DFT results

We ran r²SCAN+rVV10 on CdBaSbF (P4/nmm) and found that its ab-plane hole mass is 0.31 m0.

When beta-HfMo2O8 (C2/c) is calculated with r²SCAN, the phonon cutoff frequency is 1030 cm-1, the DOS-weighted average phonon frequency ω_av is 403 cm-1, the first-moment Debye temperature is 774 K, the maximum phonon gap is 47 cm-1, the zero-point energy is 75.0 meV atom⁻¹ and the isochoric specific heat capacity (298 K) is 0.398 J/g·K.

When CdNa3SbSe4 (P21/c) is calculated with r²SCAN+rVV10, the valence-band separation E_v1 − E_v2 is 0.00 eV.

We ran r²SCAN+rVV10 on Cd4OTe3 (I-42m) and found that its calculated density is 6.14 g/cm³, its energy above the convex hull of competing phases is 94 meV atom⁻¹ and its cohesive energy E_c is 2.56 eV/atom.

We ran r²SCAN with HSE06 band edges on a substitutional Sn impurity at the Bi site (SnBi) in Bi2O6S (C2/c) (in the growth regime where the defect forms most readily) and found that its defect formation energy at the valence band maximum (q = 0) is 1.92 eV and its defect formation energy at the valence band maximum (q = -1) is 3.77 eV.

When the vacancy–Sc complex (VGa–ScGa) in GaN is calculated with HSE (remark: Sc_Ga–v_Ga can rearrange into a lower defect), the total magnetization for charge state q = -1 is 2 μ_B, the total magnetization for charge state q = -2 is 1 μ_B and the total magnetization for charge state q = -3 is 0 μ_B.

We ran r²SCAN on MgMoFe4 (F-43m) and found that its cell volume per atom is 13.3 Å³/atom.

We ran HSE on HfCe2LiS5 (Cmc21) and found that its theoretical band gap is 0.00 eV.